With HSE06, we obtain for tetragonal SrLu2ZnO5 [I4/mcm, No. 140] a calculated least direct gap of 5.09 eV.
With HSE06, we obtain for In2GeP2 [Imm2] a calculated least direct gap of 1.10 eV.
Calculations on orthorhombic Ca3CrN3 [Cmcm, No. 63] with r2SCAN yield a calculated least direct gap of 0.45 eV.
Calculations on K4Li3Be3(BF4)F12 [Cc] with HSE06 yield a calculated least direct gap of 9.07 eV.